Computed values

| Crystal | Space group | System | Functional | Result | measured |
|---|---|---|---|---|---|
| LaTaNbRu2 | #119 | - | r2SCAN | field gradient Vzz (Ru) -9.71 ×10²¹ V/m²; field gradient's asymmetry (Ru) 0.09; quadrupole coupling size (Ru) 108 MHz; highest NQR line (Ru) 32.4 MHz | - |
| orthorhombic samarium monoaluminate | - | - | revPBE+D3 | bulk modulus 185 GPa | bulk modulus = 198 GPa (perovskite, isotropic aggregate) |
| Sn4BiSb2 | #166 | - | r2SCAN+rVV10 | resistivity times mean free path along worst axis 23.6 ×10⁻¹⁶ Ω m² | - |
| AgTi3Te6 | #148 | - | HSE06 | calculated band gap 0.0 eV | - |
| La6As5Te | #12 | (1 3 1)-oriented surface, outermost layer La6As5Te, subsurface La | r2SCAN+rVV10 | outer atoms move out from slab middle (As) -0.03 Å; outer atoms move out from slab middle (Te) 0.27 Å | - |
| EuBiO2I | #11 | - | r2SCAN | formation energy -2.0 eV/atom | - |
| CrxTi1−xB2 (x = 0.5) | #191 | random mixed crystal | r2SCAN | volume 8 Å³/atom | - |
| CaMnF6 | #12 | - | HSE06 | calculated band gap 5.6 eV | - |
| La2Mn2O3Te2 | #139 | -1.6% biaxial strain in the (100) plane | PBEsol+DMFT | largest lasting moment of a d shell in the paramagnet 4.768 μB; largest instantaneous moment of a d shell 4.793 μB | - |
| TiNiGe | #62 | n-type carriers | HSE06 + SOC | Seebeck coefficient at 300 K (doping 1e+18 per cm³) -33 μV/K; Seebeck coefficient at 300 K (doping 1e+19 per cm³) -33 μV/K; Seebeck coefficient at 300 K (doping 1e+20 per cm³) -36 μV/K; Seebeck coefficient at 300 K (doping 1e+21 per cm³) -26 μV/K | - |
| Sb(0001) on Sc2Si2O7(110) (thortveitite structure) | - | - | r2SCAN+rVV10 | spacing 2.58 Å | - |
| Mg15Hf16ZrN32 | #115 | (0 0 1)-oriented surface | r2SCAN | surface energy 1.4 J/m2 | - |